Computed values

In$_2$Cu$_5$Ba (space group Immm) was studied in r²SCAN, where its CIELAB lightness equals 87, its a* coordinate in CIELAB color space equals 1, its b* equals 13 and its CIELAB chroma equals 13.